DFT results

r2SCAN+U gives tetragonal Mg6NiCoO8 [P4/mmm] a ratio of bulk modulus to shear modulus of 1.41, a longitudinal sound velocity vL of 8.84 km/s, a S-wave velocity VS of 5.33 km/s, an average acoustic velocity of 5.90 km/s, a Debye temperature TD of 834 K and a theoretical minimum κL of 2.5 W m-1 K-1. r2SCAN gives orthorhombic CaIrAl4 [Pmma] (remark: metallic, and in good metals electrons carry most of the heat) a ratio of bulk modulus to shear modulus of 1.53, a longitudinal sound velocity vL of 5.71 km/s, a S-wave velocity VS of 3.37 km/s, an average acoustic velocity of 3.74 km/s, a Debye temperature TD of 420 K and a theoretical minimum κL of 0.99 W m-1 K-1. r2SCAN gives half-Heusler YNiBi a ratio of bulk modulus to shear modulus of 1.60, a longitudinal sound velocity vL of 4.26 km/s, a S-wave velocity VS of 2.49 km/s, an average acoustic velocity of 2.76 km/s, a Debye temperature TD of 292 K and a theoretical minimum κL of 0.65 W m-1 K-1. r2SCAN predicts that rhombohedral ScMo6S8 [R-3] (remark: metallic, and in good metals electrons carry most of the heat) has a ratio of bulk modulus to shear modulus of 2.47, a longitudinal sound velocity vL of 5.20 km/s, a S-wave velocity VS of 2.67 km/s, an average acoustic velocity of 2.99 km/s, a Debye temperature TD of 341 K and a theoretical minimum κL of 0.86 W m-1 K-1. r2SCAN gives rhombohedral SrMg2Cu2Sn2 [R-3m] (remark: metallic, and in good metals electrons carry most of the heat) a ratio of bulk modulus to shear modulus of 1.22, a longitudinal sound velocity vL of 4.18 km/s, a S-wave velocity VS of 2.62 km/s, an average acoustic velocity of 2.88 km/s, a Debye temperature TD of 304 K and a theoretical minimum κL of 0.66 W m-1 K-1. r2SCAN+rVV10 predicts that Sn4AsTe7 [P-3m1] (remark: metallic, and in good metals electrons carry most of the heat) has a ratio of bulk modulus to shear modulus of 2.84, a longitudinal sound velocity vL of 2.82 km/s, a S-wave velocity VS of 1.38 km/s, an average acoustic velocity of 1.55 km/s, a Debye temperature TD of 147 K and a theoretical minimum κL of 0.31 W m-1 K-1. r2SCAN+rVV10 predicts that trigonal Cs3Sb2Br9 [P-3m1] has a ratio of bulk modulus to shear modulus of 1.85, a longitudinal sound velocity vL of 2.48 km/s, a S-wave velocity VS of 1.39 km/s, an average acoustic velocity of 1.55 km/s, a Debye temperature TD of 139 K and a theoretical minimum κL of 0.27 W m-1 K-1. r2SCAN gives rhombohedral Mn2Fe4GeSi [R-3m] (remark: metallic, and in good metals electrons carry most of the heat) a ratio of bulk modulus to shear modulus of 1.83, a longitudinal sound velocity vL of 5.68 km/s, a S-wave velocity VS of 3.19 km/s, an average acoustic velocity of 3.55 km/s, a Debye temperature TD of 467 K and a theoretical minimum κL of 1.3 W m-1 K-1. r2SCAN+rVV10 gives monoclinic La4PdSe2S [P2/m] (remark: metallic, and in good metals electrons carry most of the heat) a ratio of bulk modulus to shear modulus of 2.37, a longitudinal sound velocity vL of 4.20 km/s, a S-wave velocity VS of 2.18 km/s, an average acoustic velocity of 2.44 km/s, a Debye temperature TD of 241 K and a theoretical minimum κL of 0.52 W m-1 K-1. r2SCAN gives pyrite-type NiAs2 (remark: metallic, and in good metals electrons carry most of the heat) a ratio of bulk modulus to shear modulus of 1.68, a longitudinal sound velocity vL of 5.59 km/s, a S-wave velocity VS of 3.22 km/s, an average acoustic velocity of 3.57 km/s, a Debye temperature TD of 423 K and a theoretical minimum κL of 1.1 W m-1 K-1. r2SCAN predicts that monoclinic Cu3Mn4S8 [Cm] (remark: metallic, and in good metals electrons carry most of the heat) has a ratio of bulk modulus to shear modulus of 2.32, a longitudinal sound velocity vL of 5.07 km/s, a S-wave velocity VS of 2.65 km/s, an average acoustic velocity of 2.97 km/s, a Debye temperature TD of 339 K and a theoretical minimum κL of 0.85 W m-1 K-1. r2SCAN+rVV10 predicts that Pb2InBr5 [P21/c] has a ratio of bulk modulus to shear modulus of 2.30, a longitudinal sound velocity vL of 2.59 km/s, a S-wave velocity VS of 1.36 km/s, an average acoustic velocity of 1.52 km/s, a Debye temperature TD of 144 K and a theoretical minimum κL of 0.30 W m-1 K-1.